Calculated properties

r2SCAN predicts that Ca6Cu2Zn [Immm, #71] has a magnetisation of 0.023 T and a spin polarisation at Fermi level of 1 %.

r2SCAN gives Ba4Mg3Ga2 [C2/m] a magnetisation of 0.021 T and a spin polarisation at Fermi level of 6 %.